r2SCAN gives NiAs-type MnSb [P63/mmc] (species: H2O O2) an exothermicity of the H₂O uptake reaction of 0.86 eV per molecule, a H₂O mass uptake (step 1) of 10.2 %, an exothermicity of the O₂ uptake reaction of 6.70 eV per molecule and an O₂ mass uptake (step 1) of 9.1 %.